FeV5 (Cmmm) by PBEsol (remark: without LO-TO splitting) -> highest Γ-point phonon frequency 314 cm⁻¹
MoSeS (P-6m2) by r2SCAN and r2SCAN+rVV10 -> ion-clamped dielectric constant 12.5, lattice contribution to the static dielectric constant 0.21, index of refraction 3.53, birefringence Δn 1.418, sub-bandgap reflectance 0.312, electronic polarizability αe 11.0 Å³ per formula unit
tetragonal PaAs2 (101)/orthorhombic InS (010) by r2SCAN+rVV10 -> closest atomic contact across the interface 2.56 Å, interface dipole (ID) -0.74 eV
Zn3Fe (Pm-3m) by r²SCAN -> wavelength of the reflectance dip 720 nm, reflectivity at the dip wavelength 43 %
GaMn4Mo (F-43m) by r²SCAN -> Vzz(Mo) -1.38 ×10²¹ V/m², asymmetry parameter of the electric field gradient at Mo 0.00, abs(CQ) for Mo 0.737 MHz, position of the highest-frequency peak in the molybdenum NQR spectrum 0.221 MHz, Vzz(Mn) -3.70 ×10²¹ V/m², asymmetry parameter of the electric field gradient at Mn 0.62
Ca4P2O (I4/mmm) by HSE06 -> computed Eg 2.04 eV
gamma-Mg2SiO4, evaluated at temperature T = 300 K by r²SCAN -> phonon thermal conductivity 33 W m-1 K-1, lattice thermal conductivity κ_pure of isotopically pure material 34 W m-1 K-1, lattice thermal conductivity of a polycrystal with 100 nm grains 19 W m-1 K-1, lattice contribution to the thermal diffusivity 11 mm²/s, volumetric specific heat at constant volume 2.91 MJ/(m³ K), mode-heat-capacity-weighted average anharmonic linewidth as a percentage of frequency 0.79; vs measured: Mg2SiO4 (forsterite, Pnma): thermal conductivity = 5.15 W/(m K) (295 K)
Pd6FeSc (Fm-3m) by r²SCAN -> m(Sc) -0.08 Bohr magnetons, m(Fe) 3.63 Bohr magnetons, m(Pd) 0.17 Bohr magnetons
cubic K2Te (110)/tetragonal CuGaS2 (101) by r2SCAN+rVV10 -> interface separation energy 0.684 J m⁻², closest atomic contact across the interface 2.63 Å, interface dipole (ID) -2.54 eV
Sr2PtH6 (Cmce) by HSE06 -> computed min. direct gap 2.11 eV, computed band gap in the presence of spin-orbit coupling 2.01 eV, computed lowest direct energy gap with spin–orbit effects 2.06 eV
ZrLi2K2Se4 (C2/m) by r2SCAN shifted to the HSE06 gap -> computed optical absorption onset relative to Eg 0.09 eV, direct absorption onset at α = 10 μm⁻¹ 2.92 eV, direct optical absorption coefficient α at λ = 589 nm 6.2 per μm, ideal solar conversion efficiency of a 0.5 micron thick PV cell without phonon-assisted absorption 26.2 %
Pd2Sc2Si (C2/c) by r²SCAN -> number of 3d electrons per scandium atom in filled states 1.7, barycentre of the filled part of the Sc 3d band referenced to the Fermi energy -2.16 eV, number of 4d electrons per palladium atom in filled states 9.3, barycentre of the filled part of the Pd 4d band referenced to the Fermi energy -3.75 eV, number of 3p electrons per silicon atom in filled states 3.3, barycentre of the filled part of the Si 3p band referenced to the Fermi energy -3.09 eV